With PBE+D3, we obtain for ferrosilite (FeSiO3) (space group Pbca) (remark: D3 may have made this false; it relaxed far from the starting structure) a volume of the unit cell (80 atoms) of 914.4 Å³ and a volume per atom of 11.43 Å³.
Calculations on Cu2Pd3 (space group R-3m) with DFT (r2SCAN) yield a volume of the unit cell (hexagonal axes) of 205.3 Å³ and a number of formula units Z of 3.